[HSE06, on the structure from r2SCAN] GdBiFe2O6 (gadolinium bismuth iron oxide) in Pmc21, no. 26: HSE06 electronic dielectric constant = 5.95
[HSE06, on the structure from r2SCAN+rVV10] IrAsS in Pca21, no. 29: HSE06 electronic dielectric constant = 12.40